crystal	space group	functional	result
Sr3Pt2In3	C2/m	r²SCAN	5d orbital population per Pt atom (occupied states) 9.2; DOS-weighted average of E − EF over occupied Pt 5d states -3.09 eV; 5s orbital population per In atom (occupied states) 1.5; DOS-weighted average of E − EF over occupied In 5s states -5.33 eV; 5p orbital population per In atom (occupied states) 2.5; DOS-weighted average of E − EF over occupied In 5p states -1.88 eV
La4ZnSn8	Pmm2	r²SCAN	5d orbital population per La atom (occupied states) 2.2; DOS-weighted average of E − EF over occupied La 5d states -1.96 eV; 4f orbital population per La atom (occupied states) 0.1; DOS-weighted average of E − EF over occupied La 4f states -1.35 eV; 3d orbital population per Zn atom (occupied states) 9.9; DOS-weighted average of E − EF over occupied Zn 3d states -7.94 eV
Ba3AgGa4	Pmmn	r²SCAN	4p orbital population per Ga atom (occupied states) 2.6; DOS-weighted average of E − EF over occupied Ga 4p states -1.85 eV
PuSc₂K₃S₆	C2/m	r²SCAN	3p orbital population per K atom (occupied states) 6.0; occupied K 3p band centre relative to the VBM -14.28 eV; 3d orbital population per Sc atom (occupied states) 1.5; 6d orbital population per Pu atom (occupied states) 2.1; 5f orbital population per Pu atom (occupied states) 5.3; occupied Pu 5f band centre relative to the VBM -0.54 eV
CrCa₃N₄	Pnma	r²SCAN	3d orbital population per Cr atom (occupied states) 4.2; occupied Cr 3d band centre relative to the VBM -3.47 eV; 2p orbital population per N atom (occupied states) 4.4; occupied N 2p band centre relative to the VBM -2.17 eV
Ca7SeBr12	R-3	r²SCAN+rVV10	4p orbital population per Se atom (occupied states) 5.4; occupied Se 4p band centre relative to the VBM -0.48 eV; 4p orbital population per Br atom (occupied states) 5.7; occupied Br 4p band centre relative to the VBM -1.31 eV
Ga₃InTe₄	P6₃mc	r²SCAN+rVV10	5s orbital population per Te atom (occupied states) 1.7; occupied Te 5s band centre relative to the VBM -11.48 eV; 5p orbital population per Te atom (occupied states) 4.2; occupied Te 5p band centre relative to the VBM -3.02 eV
Ba2Zn5Ga3	P-4m2	r²SCAN	4p orbital population per Ga atom (occupied states) 2.7; DOS-weighted average of E − EF over occupied Ga 4p states -2.62 eV
C11H17N5O	P-1	r²SCAN+rVV10	2p orbital population per N atom (occupied states) 3.3; occupied N 2p band centre relative to the VBM -3.99 eV
Ga₂TeS₂	I4₁md	r²SCAN+rVV10	4s orbital population per Ga atom (occupied states) 1.0; occupied Ga 4s band centre relative to the VBM -7.04 eV; 4p orbital population per Ga atom (occupied states) 1.7; 5s orbital population per Te atom (occupied states) 1.7; occupied Te 5s band centre relative to the VBM -10.02 eV; 5p orbital population per Te atom (occupied states) 4.3
Mg2CoAuN	P4/mmm	r²SCAN	3d orbital population per Co atom (occupied states) 7.7; DOS-weighted average of E − EF over occupied Co 3d states -2.48 eV; 5d orbital population per Au atom (occupied states) 9.8; DOS-weighted average of E − EF over occupied Au 5d states -5.00 eV; 2p orbital population per N atom (occupied states) 4.7; DOS-weighted average of E − EF over occupied N 2p states -4.95 eV
C₈H₁₈O₁₂U	P1̄	r²SCAN+rVV10	2p orbital population per C atom (occupied states) 2.5; occupied C 2p band centre relative to the VBM -4.09 eV; 2p orbital population per O atom (occupied states) 4.6; occupied O 2p band centre relative to the VBM -2.84 eV
Pb₂GeF₈	C2/m	r²SCAN	6s orbital population per Pb atom (occupied states) 1.9; occupied Pb 6s band centre relative to the VBM -3.97 eV; 6p orbital population per Pb atom (occupied states) 0.6; occupied Pb 6p band centre relative to the VBM -3.19 eV; 4s orbital population per Ge atom (occupied states) 0.5; occupied Ge 4s band centre relative to the VBM -7.97 eV
Ti₄PTe₅	C2/m	r²SCAN	5p orbital population per Te atom (occupied states) 4.4; DOS-weighted average of E − EF over occupied Te 5p states -2.83 eV
Sr₅Si₃H	I4/mcm	r²SCAN	3p orbital population per Si atom (occupied states) 4.0; DOS-weighted average of E − EF over occupied Si 3p states -1.20 eV; 1s orbital population per H atom (occupied states) 1.6; DOS-weighted average of E − EF over occupied H 1s states -3.70 eV
K2NaV5O14·5H2O	P-1	r²SCAN	3p orbital population per K atom (occupied states) 6.0; occupied K 3p band centre relative to the VBM -10.91 eV; 3d orbital population per V atom (occupied states) 2.9; occupied V 3d band centre relative to the VBM -3.14 eV; 2p orbital population per O atom (occupied states) 4.8; occupied O 2p band centre relative to the VBM -2.33 eV
(C6H8N2)(C6I2F4)	P-1	r²SCAN+rVV10	2p orbital population per C atom (occupied states) 2.6; occupied C 2p band centre relative to the VBM -5.28 eV; 1s orbital population per H atom (occupied states) 0.7; occupied H 1s band centre relative to the VBM -5.40 eV; 2p orbital population per N atom (occupied states) 3.6; occupied N 2p band centre relative to the VBM -4.11 eV
Nb	Fddd	r²SCAN	4d orbital population per Nb atom (occupied states) 4.2; DOS-weighted average of E − EF over occupied Nb 4d states -1.83 eV
Au₆YSi₂	P4/mmm	r²SCAN	4d orbital population per Y atom (occupied states) 2.1; DOS-weighted average of E − EF over occupied Y 4d states -3.22 eV; 5d orbital population per Au atom (occupied states) 9.7; DOS-weighted average of E − EF over occupied Au 5d states -4.94 eV; 3p orbital population per Si atom (occupied states) 3.1; DOS-weighted average of E − EF over occupied Si 3p states -4.63 eV
C₁₉H₁₇Cl₂PPd	P1̄	r²SCAN+rVV10	3p orbital population per Cl atom (occupied states) 5.5; occupied Cl 3p band centre relative to the VBM -2.18 eV
Mo₂GdTlO₈	P3̄m1	r²SCAN	6s orbital population per Tl atom (occupied states) 1.9; occupied Tl 6s band centre relative to the VBM -1.96 eV; 6p orbital population per Tl atom (occupied states) 0.4; occupied Tl 6p band centre relative to the VBM -2.45 eV; 5d orbital population per Gd atom (occupied states) 1.1; occupied Gd 5d band centre relative to the VBM -2.78 eV
HgAgSBr	Pmma	r²SCAN+rVV10	4d orbital population per Ag atom (occupied states) 9.9; occupied Ag 4d band centre relative to the VBM -2.62 eV; 5d orbital population per Hg atom (occupied states) 9.9; occupied Hg 5d band centre relative to the VBM -6.40 eV; 3p orbital population per S atom (occupied states) 4.8; occupied S 3p band centre relative to the VBM -3.02 eV
AlAg₃La	I4mm	r²SCAN	3p orbital population per Al atom (occupied states) 2.5; DOS-weighted average of E − EF over occupied Al 3p states -2.46 eV
C₃₂H₂₈N₄NiO₈	P1̄	r²SCAN+rVV10	2p orbital population per N atom (occupied states) 3.6; occupied N 2p band centre relative to the VBM -5.54 eV; 1s orbital population per H atom (occupied states) 0.6; occupied H 1s band centre relative to the VBM -6.69 eV; 3d orbital population per Ni atom (occupied states) 8.3; occupied Ni 3d band centre relative to the VBM -1.41 eV